Calculated properties

| Compound | Space group | Functional | Result |
|---|---|---|---|
| B2 CoFe | Pm-3m | HISS | volume of the conventional unit cell (2 atoms) 23.61 Å³ |
| Ag₂AuSn₃ | #42 | PBE | unit cell volume 541.2 Å³; number of atoms in the cell 24 |
| ThSbS | P4/nmm | SevenNet-0 (machine-learned potential) | unit cell volume (Z = 2) 154.0 Å³; volume per atom 25.67 Å³ |
| CuNiSn₂ | #187 | PET-OMat-S (machine-learned potential) | unit cell volume 146.4 Å³; number of atoms in the cell 8 |
| CaFe₄Hf | #216 | MACE-MPA-0 (machine-learned potential) | unit cell volume (24 atoms) 365.0 Å³ |
| Mg₂STe | #8 | r²SCAN | volume of the unit cell 664.6 Å³; number of formula units Z 6; volume per atom 27.69 Å³ |
| ordered GeZr₀.₅Ti₀.₅O₃ | #99 | MACE-MPA-0 (machine-learned potential) | cell volume V 135.8 Å³; number of atoms in the cell 10 |
| Cd₂MgS₆Zn₃ | #6 | r²SCAN | cell volume 263.4 Å³; number of formula units Z 1; volume per atom 21.95 Å³ |
| Al₅Co₂Ni₂Rh | #99 | PBEsol | conventional cell volume 118.6 Å³; number of atoms in the cell 10 |
| AlCo₄Ru₃ | #8 | PBEsol | unit cell volume (16 atoms) 189.2 Å³ |
| AlCuNi₆ | #123 | r²SCAN | unit cell volume (8 atoms) 86.80 Å³ |
| AuCaSb | #186 | r²SCAN | conventional cell volume (Z = 2) 150.8 Å³ |